formula & space group & case & theory & remark & result & expt. \\
\hline
BaCu$_2$S$_2$ & I4/mmm, no. 139 & - & r2SCAN meta-GGA & - & theoretical bandgap energy 0.74 eV & BaCu2S2 (α, Pnma): band gap = 2.3 eV \\
Y$_2$ScRu$_2$ & Immm, no. 71 & - & r2SCAN meta-GGA & - & Y 4d partial density of states at the Fermi level per eV per Y atom 0.48; Sc 3d partial density of states at the Fermi level per eV per Sc atom 0.39; Ru 4d partial density of states at the Fermi level per eV per Ru atom 0.69 & - \\
LaY$_2$P$_3$ & Immm, no. 71 & - & r2SCAN meta-GGA & - & reflectance at 450 nm 34 %; reflectance at 550 nm 33 %; reflectance at 633 nm 35 %; reflectance at 650 nm 36 % & - \\
Cu$_4$Zn$_2$Si$_2$Se$_5$S$_3$ & P1, no. 1 & [001], [100] shear strain component = +6.75% & DFT (PBEsol) & doubtful & mean clamped-ion dielectric constant 8.866; n$_{avg}$ (long-wavelength limit, mean over directions) 2.978 & - \\